Computed values

Formula	Space group	Theory	Remark	Result
Ti4IrNiAl6	Imm2	HISS	-	volume of the conventional unit cell (24 atoms) 354.3 Å³; volume per atom 14.76 Å³
Mn4ScTa	P4/mmm	OFR2	doubtful	cell volume (6 atoms) 83.78 Å³